compound & symmetry & method & remark & result \\
\hline
F$_{3}$LiV & Pnc2 & r2SCAN+rVV10 & - & net moment 0.00 μB/formula unit \\
ScSe$_{6}$TlZr$_{2}$ & P$\bar{3}$1m & r²SCAN & - & total spin moment per formula unit 0.00 μB \\
CoFe$_{2}$MnNi & P4mm & GGA-PBEsol & doubtful; another spin order may be lower & magnetic moment 6.28 μB/formula unit \\
Fe$_{3}$MnO$_{16}$P$_{4}$ & Pm & r²SCAN & other calculations of this phase find no net moment & total magnetic moment per formula unit 1.01 μB \\
2H-AlCuO$_{2}$ & P6$_{3}$/mmc & r2SCAN+U+rVV10 & - & net magnetic moment 0.00 μB/formula unit \\
FeGa$_{2}$Pd & P4/mmm & r²SCAN & - & magnetic moment per formula unit 0.00 μB \\
CaEu2Zn & P4/mmm & r²SCAN & - & total spin moment 0.00 μB per formula unit \\
C$_{3}$GaHf$_{4}$ & P3m1 & r²SCAN & - & net moment 0.00 μB/formula unit \\
CaO$_{5}$TlV & C2/c & r²SCAN & - & net moment 0.00 μB/formula unit \\
Sr3ZrRuO7 & I4mm & HSE & another spin order may be lower & net moment 2.08 μB/formula unit \\
WMo2ReS8 & No. 156 & PBE+D3(BJ) & - & magnetic moment 0.33 μB per formula unit \\
MnO$_{4}$P & Cmcm & GGA-PBE & - & total spin moment 4.00 μB per formula unit \\